DFT results

Ni₂AuCuIn₈ (No. 89) was studied in HSE12+SOC, where its unit cell volume equals 235.8 Å³ and its number of formula units Z equals 1.
Pb₂ZnReO₆ (No. 225) was studied in SevenNet-l3i5 (machine-learned potential), where its unit cell volume equals 525.6 Å³ and its number of formula units Z equals 4.
ThO₂ (No. 136) was studied in SevenNet-l3i5 (machine-learned potential), where its unit-cell volume (Z = 2) equals 105.3 Å³.
FeRu₅Sn₆ (No. 12) was studied in PBEsol, where its unit cell volume (Z = 2) equals 457.8 Å³.
Al₂In₂NP₃ (No. 8) was studied in SOGGA, where its cell volume V (Z = 2) equals 313.6 Å³.
Rb₃Ce₂ThSe₆ (No. 12) was studied in r2SCAN+rVV10, where its volume of the conventional unit cell (Z = 2) equals 781.2 Å³ and its volume per atom equals 32.55 Å³.
Within PET-OMat-S (machine-learned potential), Ca2In3Cu2 (C2/m) is found to have a volume of the unit cell (14 atoms) of 322.3 Å³.
Within r2SCAN, CaHfRuO₆ (No. 163) is found to have a conventional cell volume of 236.5 Å³ and a number of atoms in the cell of 18.
Within PET-OMat-S (machine-learned potential), BeCd₂Hg₂Se₅ (No. 119) is found to have a cell volume (Z = 2) of 547.7 Å³.
CsSrInI₆ (No. 149) was studied in r2SCAN, where its unit cell volume (9 atoms) equals 480.2 Å³.
double perovskite NaBa₂O₆I was studied in HSE06, where its cell volume V equals 581.7 Å³, its number of atoms in the cell equals 40 and its volume per atom equals 14.54 Å³.
Ra₂Fe₂OSe₂F₂ (No. 139) was studied in r2SCAN, where its unit cell volume (18 atoms) equals 363.1 Å³.